Calculated properties

compound & symmetry & method & result \\
\hline
PtNbS$_2$Se$_2$ & P3m1, no. 156 & r2SCAN+D3(BJ) & unit-cell volume (Z = 1) 123.5 Å³ \\
ScGa2AlO6 & R3 & SevenNet-l3i5 (machine-learned potential) & volume of the conventional unit cell (hexagonal axes, Z = 3) 306.6 Å³ \\
Rb$_6$Te$_2$O$_3$F$_2$ & P3m1, no. 156 & r2SCAN meta-GGA & unit-cell volume 366.3 Å³; number of atoms in the cell 13; volume per atom 28.18 Å³ \\
K$_6$Cl$_5$F & C2/m, no. 12 & r2SCAN+rVV10 & conventional cell volume 676.8 Å³; number of atoms in the cell 24 \\
MgSnS2 & P4/mmm & DFT (PBEsol) & cell volume (4 atoms) 83.56 Å³ \\
Al4C2Ge & R3m & PET-OMat-S (machine-learned potential) & volume of the unit cell (hexagonal axes) 304.0 Å³; number of atoms in the cell 21 \\
rocksalt GeSe & Fm$\bar{3}$m, no. 225 & MS2 & unit cell volume 172.8 Å³; number of atoms in the cell 8 \\
IrGe & F$\bar{4}$3m, no. 216 & MACE-MPA-0 (machine-learned potential) & cell volume (Z = 4) 167.1 Å³ \\